When tetragonal MgHfNi₂Bi₂ (I4̄2d, #122) (at 300 K) is calculated with r2SCAN, the median free path (heat carriers) is 69 nm, the median speed (heat carriers) is 2.1 km/s and the median lifetime (heat carriers) is 26 ps.

We ran r2SCAN+rVV10 on orthorhombic CsCoScSe₃ (Cmcm, #63) (at 300 K) and found that its median free path (heat carriers) is 12 nm, its median speed (heat carriers) is 1.6 km/s and its median lifetime (heat carriers) is 8.1 ps.

We ran r2SCAN on rhombohedral yttrium scandate (YScO₃) (R3̄, #148) (at 300 K) and found that its median free path (heat carriers) is 83 nm, its median speed (heat carriers) is 3.8 km/s and its median lifetime (heat carriers) is 16 ps.

When Na3SnSi3O9F (C2/m) (at 600 K) is calculated with r2SCAN, the median free path (heat carriers) is 8.0 nm, the median speed (heat carriers) is 3.0 km/s and the median lifetime (heat carriers) is 2.8 ps.

We ran r2SCAN on tetragonal Nb₂NiRuSn₂ (I4̄2d, #122) (at 600 K) and found that its median free path (heat carriers) is 31 nm, its median speed (heat carriers) is 2.8 km/s and its median lifetime (heat carriers) is 9.5 ps.

We ran r2SCAN on hexagonal Mn₃Ge (P6₃/mmc, #194) (at 300 K) and found that its median free path (heat carriers) is 9.5 nm, its median speed (heat carriers) is 2.2 km/s and its median lifetime (heat carriers) is 4.5 ps.

When orthorhombic HoIrGe₂ (Immm, #71) (at 600 K) is calculated with r2SCAN, the median free path (heat carriers) is 26 nm, the median speed (heat carriers) is 2.1 km/s and the median lifetime (heat carriers) is 11 ps.

We ran r2SCAN+rVV10 on W3MoSe8 (P-6m2) (at 300 K) and found that its median free path (heat carriers) is 150 nm, its median speed (heat carriers) is 2.6 km/s and its median lifetime (heat carriers) is 48 ps.